Calculated properties

Compound, Symmetry, Theory, Result
Ga6AlBi7, "R3m, #160", PET-MAD-S 1.6 (machine-learned potential), shear modulus (VRH average) 23.80 GPa; E_VRH 60.33 GPa; elastic modulus C11 80.78 GPa; elastic modulus C12 27.57 GPa; elastic modulus C13 21.85 GPa; elastic modulus C33 85.49 GPa
Pd4AgZn15, "P4/mmm, #123", r2SCAN meta-GGA, DOS at EF 0.24 per eV per atom